{"compound": "ZnF2(101)/rhombohedral MoS2(0001) interface", "method": "r²SCAN+rVV10 with HSE06 band edges", "valence band offset Ev(ZnF2) − Ev(MoS2) [eV]": -3.69, "conduction band offset Ec(ZnF2) − Ec(MoS2) [eV]": 1.06}
{"compound": "BeSe(110)/Ba2TiO4(010) interface, fit 2", "method": "r²SCAN+rVV10 with HSE06 band edges", "valence band offset Ev(BeSe) − Ev(Ba2TiO4) [eV]": 0.415, "conduction band offset Ec(BeSe) − Ec(Ba2TiO4) [eV]": -2.01}
{"compound": "ZnSe(110)/AlAs(110) interface", "method": "r²SCAN+rVV10", "valence band offset Ev(ZnSe) − Ev(AlAs) [eV]": -0.46, "observed": "the interface of ZnSe with AlAs: valence band offset = 0.4 eV (AlAs's edge is the higher)"}
{"compound": "Pna21 ZnGeN2(010) on P63mc GaN(11-20), fit 2", "method": "r²SCAN+rVV10 with HSE06 band edges", "valence band offset Ev(ZnGeN2) − Ev(GaN) [eV]": -0.151, "conduction band offset Ec(ZnGeN2) − Ec(GaN) [eV]": -0.0859, "observed": "the interface of GaN with ZnGeN2: valence band offset = 1.55 eV (ZnGeN2's edge is the higher, film, average of Zn 3d and Ge 3d results, XPS)"}
{"compound": "I41/amd CaCrO4(101) on Pa-3 PtAs2(110)", "method": "r²SCAN+rVV10 with HSE06 band edges", "valence band offset Ev(CaCrO4) − Ev(PtAs2) [eV]": -2.81}
{"compound": "MgF2(100)/NaH(100) interface", "method": "r²SCAN+rVV10 with HSE06 band edges", "valence band offset Ev(MgF2) − Ev(NaH) [eV]": -5.63, "conduction band offset Ec(MgF2) − Ec(NaH) [eV]": -0.891}
{"compound": "F-43m ZnSe(110) on I-42d AgInS2(110)", "method": "r²SCAN+rVV10", "remark": "not checked against measurements", "valence band offset Ev(ZnSe) − Ev(AgInS2) [eV]": -0.04, "conduction band offset Ec(ZnSe) − Ec(AgInS2) [eV]": 0.94}
{"compound": "P-421m BaS3(001) on Fm-3m MgO(100)", "method": "r²SCAN+rVV10 with HSE06 band edges", "valence band offset Ev(BaS3) − Ev(MgO) [eV]": -0.454, "conduction band offset Ec(BaS3) − Ec(MgO) [eV]": -4.70}
{"compound": "TiO2(101) (I41/amd)/ZnF2(100) interface", "method": "r²SCAN+rVV10 with HSE06 band edges", "valence band offset Ev(TiO2) − Ev(ZnF2) [eV]": 1.70, "conduction band offset Ec(TiO2) − Ec(ZnF2) [eV]": -0.86}
{"compound": "trigonal SiO2(01-11)/AgTaF6(102) interface", "method": "r²SCAN+rVV10 with HSE06 band edges", "valence band offset Ev(SiO2) − Ev(AgTaF6) [eV]": -1.78, "conduction band offset Ec(SiO2) − Ec(AgTaF6) [eV]": 0.88}
{"compound": "MgO(100)/GaSb(110) interface", "method": "r²SCAN+rVV10 with HSE06 band edges", "valence band offset Ev(MgO) − Ev(GaSb) [eV]": -2.03, "conduction band offset Ec(MgO) − Ec(GaSb) [eV]": 4.05}
{"compound": "SiO2(001) (P41212)/MnS(100) interface", "method": "r²SCAN+rVV10 with HSE06 band edges", "valence band offset Ev(SiO2) − Ev(MnS) [eV]": -3.40, "conduction band offset Ec(SiO2) − Ec(MnS) [eV]": 1.34}